DFT results

We ran DFT-PBE on monoclinic Ge3Sc2Se3Te3 in C2/m and found that its cell volume (Z = 2) is 577.6 Å³.
We ran DFT (r2SCAN) on orthorhombic C6H8N4 in Pna2_1 and found that its cell volume (Z = 4) is 617.8 Å³.
When tetragonal TiNbO4 in I-4m2 is calculated with CHGNet 0.3.0 (machine-learned potential), the cell volume is 151.6 Å³ and the number of atoms in the cell is 12.
We ran rev-vdW-DF2 on Mg2CuGeO4 in Cm and found that its cell volume (Z = 2) is 166.5 Å³.